Computed values

V2AlC MAX phase [P63/mmc], -0.5% biaxial strain in the (11-20) plane / MACE-MPA-0 (machine-learned potential) / strain energy 0.644 meV/atom / avg. in-plane stress (+ = tension) -1.711 GPa
ordered PbS₀.₂₅Se₀.₂₅Te₀.₅ [Imma], shear strain of +3% between the [010] and [001] directions / PET-OMAD-S (machine-learned potential) / strain energy 0.941 meV/atom / tangential stress 0.317 GPa
beta-gallium oxide, +2% strain along [010], no Poisson relaxation / r2SCAN meta-GGA / strain energy 4.483 meV/atom / uniaxial stress σ (positive in tension) 6.712 GPa
BaWSe4 [I41/amd], +1% biaxial strain in the (001) plane / PET-OMat-S+D3(BJ) (machine-learned potential) / strain energy 1.052 meV/atom / avg. in-plane stress (+ = tension) 0.466 GPa
LiTlTiF₆ [P312], biaxially strained by +3% in the (0001) plane / r2SCAN meta-GGA / strain energy 3.902 meV/atom / avg. in-plane stress (+ = tension) 1.603 GPa
AcZn2VN4 [I-42m], +2% uniaxial strain along [001] / r2SCAN+rVV10+SOC / strain energy 1.305 meV/atom / uniaxial stress σ (positive in tension) 1.542 GPa
In2Si2O7 [C2/m], -2% uniaxial strain along [001] / optB86b-vdW / strain energy 2.207 meV/atom / uniaxial stress σ (positive in tension) -2.713 GPa
NiGe (nickel germanide) [P2₁3], uniaxial strain ε = +1% along [111] / PET-MAD-S 1.6 (machine-learned potential) / strain energy 0.316 meV/atom / uniaxial stress σ (positive in tension) 0.848 GPa
GaB₂N₂P [I4̄m2], biaxially strained by -0.5% in the (110) plane / DFT (PBEsol) / strain energy 0.667 meV/atom / avg. in-plane stress (+ = tension) -2.179 GPa
GaBP2 [P3m1], +3% biaxial strain in the (0001) plane, other dimensions held / revTPSS / strain energy 20.60 meV/atom / avg. in-plane stress (+ = tension) 6.781 GPa
LiNbO3-type zinc metagermanate [R3c], -2.4% equibiaxial strain in (112̄0), other strain components zero / DFT-LDA / strain energy 17.29 meV/atom / avg. in-plane stress (+ = tension) -12.92 GPa
C14 TaCo₂, biaxially strained by +1.2% in the (101̄0) plane / EAM (force field) / strain energy 3.309 meV/atom / avg. in-plane stress (+ = tension) 3.342 GPa
Hf₄CoNi₃Ge₄ [I4̄2m], biaxially strained by -2% in the (001) plane / PET-OMat-S (machine-learned potential) / strain energy 7.667 meV/atom / avg. in-plane stress (+ = tension) -3.992 GPa
AlB₂N₂P [I4̄m2], uniaxial strain ε = +3% along [001] / MS2 / strain energy 8.865 meV/atom / uniaxial stress σ (positive in tension) 10.54 GPa
Ba₂Sn₃O₈ [C2/m], biaxially strained by +1.5% in the (001) plane / vdW-DF-cx / strain energy 2.551 meV/atom / avg. in-plane stress (+ = tension) 1.792 GPa
In4GaAs3Sb2 [R3m], +0.5% biaxial strain in the (11-20) plane / r2SCAN meta-GGA / strain energy 0.380 meV/atom / avg. in-plane stress (+ = tension) 0.434 GPa
CdAlSiN₃ [P2₁], biaxially strained by +3% in the (100) plane / DFT (PBEsol) / strain energy 22.81 meV/atom / avg. in-plane stress (+ = tension) 10.55 GPa
Ruddlesden-Popper Ba₂ZrO₄, shear strain of +1.5% between the [001] and [100] directions / DFT (PBEsol) / strain energy 0.524 meV/atom / tangential stress 0.671 GPa
GaAs (gallium arsenide), +4.5% strain along [001], no Poisson relaxation / PET-OMat-S (machine-learned potential) / strain energy 14.26 meV/atom / uniaxial stress σ (positive in tension) 4.130 GPa
ordered AlAs₀.₈Sb₀.₂ [I4̄], +1.6% strain along [001], no Poisson relaxation / DFT (PBEsol) / strain energy 1.863 meV/atom / uniaxial stress σ (positive in tension) 1.601 GPa
ordered Mg₀.₅Zn₀.₅O [R3m], biaxially strained by +2% in the (0001) plane / DFT-LDA / strain energy 6.810 meV/atom / avg. in-plane stress (+ = tension) 5.278 GPa
Cu₅In [C2/m], biaxially strained by -3% in the (001) plane / r2SCAN meta-GGA (remark: doubtful: two programs disagree under PBEsol) / strain energy 20.27 meV/atom
S (sulfur) [P2₁/c], uniaxial strain ε = -2.4% along [001] / PET-OMAD-S+D3(BJ) (machine-learned potential) / strain energy 0.655 meV/atom / uniaxial stress σ (positive in tension) -0.431 GPa
ZnS (zinc sulfide) [P6₃mc], uniaxial strain ε = +1% along [11̄00] / PET-OMAD-S (machine-learned potential) / strain energy 0.559 meV/atom / uniaxial stress σ (positive in tension) 0.936 GPa